PBE+D3(BJ) predicts that a sheet of WSSe [P3m1] (2 layers) has a cleavage energy of 0.60 J/m2.
r²SCAN gives CaSiB2O6 [P1, No. 1] a density of 3.12 g/cm³, an energy above competing phases of 88 meV/atom and a cohesive energy of 6.50 eV/atom.
GGA-PBEsol gives LiBPbO4 [I-4] a mean electron mass of 0.59 m_e.
PBE+D3(BJ) gives a sheet of gamma-GaSe [R3m] (2 layers) a cleavage energy of 0.31 J/m2.
DFT-LDA predicts that TiSiC2 [P3m1, No. 156] (uniaxially strained by +1.5% along [11-20]) has an energy relative to the unstrained cell of 1.915 meV/atom and a uniaxial stress, positive in tension of 3.568 GPa.
GGA-PBEsol gives calcium monoselenide [P6_3/mmc, No. 194] a density of 3.181 g/cm³, a mean distance to the nearest neighbour of 2.868 Å, a lattice constant a of 4.968 Å, a lattice constant c of 5.815 Å and a mean distance from the Ca site to its 4 nearest neighbours of 2.878 Å. When CaSe (Fm-3m) is measured, the density is 3.8 g/cm³.
GGA-PBE predicts that GaB2N2P [I-4m2, No. 119] has a calculated smallest direct gap of 0.877 eV.
PBE+D3(BJ) predicts that a sheet of skippenite (Bi2Se2Te) [R-3m] (1 layer) has a cleavage energy of 0.43 J/m2.
GGA-PBEsol gives rock-salt silver monobromide a Poisson's ratio (Hill average) of 0.406, a longitudinal speed of sound in a polycrystal of 3.124 km/s, a transverse speed of sound in a polycrystal of 1.245 km/s and an elastic Debye temperature of 148.0 K. As measured, it has a Poisson's ratio of 0.399 (rock salt, single crystal, 300 K, Hill average of measured single-crystal constants, ultrasonic pulse), a longitudinal speed of sound of 3.06 km/s (low temperature, LA phonon velocity near zone centre) and a Debye temperature of 137 K (NaCl type, from elastic constants).
r²SCAN gives AlRhB2O6 [R-3, No. 148] an electronic permittivity by r2SCAN of 4.34.
r2SCAN+rVV10 predicts that LiCu3TiS4 [P-43m] has a net moment of 0.00 μB/atom.
r2SCAN+U gives iron orthovanadate [F-43m, No. 216] a density of 2.05 g/cm³ and an energy above competing phases of 57 meV/atom. Experiment gives FeVO4 (P-1) a density of 3.65 g/cm³.
r²SCAN gives In2Zn3O6 [R3m, No. 160] a shear modulus of 48 GPa and a Young's modulus of 130 GPa.
HSE06@PBE predicts that a sheet of molybdenum(IV) telluride (two monolayers in the same orientation, tellurium above tellurium) (remark: doubtful: the step to a band edge, which was taken from another method's bands, may not hold here) has an ionization energy of 4.96 eV.
RPBE gives ordered Si0.5Sn0.5 [R-3m, No. 166] a density of states within about 0.2 eV of the Fermi level of 0.205 states/eV per atom and a mean Fermi velocity of 4.402 10⁵ m/s.
r2SCAN+rVV10 gives BiLuCa2O6 [R-3, No. 148] an energy of formation of -2.71 eV/atom.
r²SCAN predicts that Swarts reagent [Aea2, No. 41] has a static permittivity of 8.2.
rev-vdW-DF2 gives In2NO2Cl5 [C2, No. 5] an energy of formation of -0.96 eV/atom.
PET-OMat-S (machine-learned potential) predicts that CuAgAs2S2 [Pmn2_1, No. 31] has a volume of 21.8 Å³/atom.
r²SCAN predicts that CrFe3O6 [R-3, No. 148] has a density of 5.29 g/cm³, an energy above competing phases of 5 meV/atom and a cohesive energy of 5.32 eV/atom.
r2SCAN+U gives PdNiCs2F6 [P4/mmm, No. 123] a density of 5.76 g/cm³ and an energy above competing phases of 32 meV/atom.
r2SCAN+rVV10, from the optical spectrum predicts that Ba2NaO [Cmme, No. 67] (wavelength: 633, thickness: 10) has a plasma energy of the free electrons of 2.41 eV.
GGA-PBEsol gives dinickel silicide [I4/mmm, No. 139] a phonon-limited resistivity at 300 K of 5.1 μΩ cm. Measurements on Ni2Si (orthorhombic, Pnma) find a resistivity of 25 μΩ cm (approximate).
HSE gives Zn2AsN3 [Cmc2_1, No. 36] a calculated least direct gap of 3.18 eV and a density of 5.95 g/cm³.
r2SCAN+rVV10 predicts that Sb2TeS2 [P21/c] has a density of 5.05 g/cm³, an energy above competing phases of 24 meV/atom and a cohesive energy of 3.08 eV/atom.
r2SCAN+rVV10 gives ordered K0.5Na0.5RuAs [P4mm, No. 99] a density of 5.39 g/cm³, an energy above competing phases of 12 meV/atom, a cohesive energy of 4.04 eV/atom and a states at Fermi level of 0.24 per eV per atom.
GGA-PBEsol gives aluminium arsenide a mean electron mass of 0.31 m_e. In experiments on it, the electron mass is 0.71 m_e (low temperature).
r²SCAN gives Al3Ni2La [P6/mmm, No. 191] a net moment of 0.00 μB/atom.
r²SCAN predicts that ScTlO2 [Pmmn, No. 59] has an energy of formation of -2.58 eV/atom.
HSE06@PBE gives a neutral arsenic antisite on the antimony site in ordered RbCaAs0.5Sb0.5 [P4mm, No. 99] ((001)-oriented, in-plane biaxial strain of +1.5%, supercell size 24 atoms) a calculated widest gap near the Fermi level of 1.921 eV and a calculated gap between filled and empty levels of 1.921 eV.
r²SCAN gives Zn2Hg3Ca2F10 [P-1, No. 2] a density of 6.28 g/cm³, an energy above competing phases of 74 meV/atom and a cohesive energy of 3.67 eV/atom.
PET-OMat-S (machine-learned potential) gives ordered Ga0.5In0.5P [P3m1, No. 156] a volume of 23.6 Å³/atom.